r²SCAN run on SrIr2P2 in P3221 finished: (s11 + s12) at T = 0 K = 4.18 1/TPa, compliance coefficient S13 (0 K) = -1.61 1/TPa, compliance coefficient S33 (0 K) = 5.22 1/TPa
r²SCAN run on AgCuCdSiS4 in I-4 finished: (s11 + s12) at T = 0 K = 13.2 1/TPa, compliance coefficient S13 (0 K) = -9.43 1/TPa, compliance coefficient S33 (0 K) = 25.4 1/TPa
r²SCAN run on V3S4 in P63/m finished: (s11 + s12) at T = 0 K = 8.96 1/TPa, compliance coefficient S13 (0 K) = -2.42 1/TPa, compliance coefficient S33 (0 K) = 9.71 1/TPa
r²SCAN run on La3CoAlS7 (lanthanum cobalt aluminum sulfide) in P63 finished: (s11 + s12) at T = 0 K = 13.3 1/TPa, compliance coefficient S13 (0 K) = -9.43 1/TPa, compliance coefficient S33 (0 K) = 28.8 1/TPa
r²SCAN run on La2Zn6Ge3 (lanthanum zinc germanide) in P-62m finished: (s11 + s12) at T = 0 K = 5.68 1/TPa, compliance coefficient S13 (0 K) = -1.68 1/TPa, compliance coefficient S33 (0 K) = 7.83 1/TPa
r²SCAN run on 6H-Ba3ZnSb2O9 finished: (s11 + s12) at T = 0 K = 4.18 1/TPa, compliance coefficient S13 (0 K) = -1.08 1/TPa, compliance coefficient S33 (0 K) = 4.92 1/TPa
r²SCAN run on delafossite silver indium oxide finished: (s11 + s12) at T = 0 K = 4.82 1/TPa, compliance coefficient S13 (0 K) = -1.28 1/TPa, compliance coefficient S33 (0 K) = 3.85 1/TPa
r²SCAN run on alpha-zinc orthovanadate finished: compliance coefficient S11 (0 K) = 8.41 1/TPa, compliance coefficient S22 (0 K) = 6.52 1/TPa, compliance coefficient S33 (0 K) = 9.15 1/TPa, compliance coefficient S12 (0 K) = -0.67 1/TPa, compliance coefficient S13 (0 K) = -4.15 1/TPa, compliance coefficient S23 (0 K) = -3.28 1/TPa